At the DFT-r2SCAN level, Bi2 O6 Sr1 (P-31m, no. 162) shows a mass-specific isochoric heat capacity at 298 K of 0.299 kJ/(kg K).

At the r2SCAN+rVV10 level, C19H13Cl2NO2S (P-1) shows a cell volume per atom of 10.9 Å³ per atom.

According to DFT-HSE06, the Mg vacancy (V_{Mg}) in ordered Mg0.5Cd0.5Se (P3m1, no. 156) has a transition level (0/+2) above Ev of 0.79 eV, a transition level (0/+2) below Ec of 1.57 eV, an acceptor level (-1/0) above Ev of 0.81 eV, an acceptor level (-1/0) below Ec of 1.55 eV, a double acceptor level (-2/-1) above Ev of 0.90 eV and a double acceptor level (-2/-1) below Ec of 1.46 eV.

According to DFT-r2SCAN, the neutral Zr vacancy (V_{Zr}) in Ge1 Zr2 (P-62m, no. 189) (Wyckoff position 3g (0.74, 0, 0.5), Zr-rich limit) has a defect formation energy without geometry optimisation of 3.19 eV.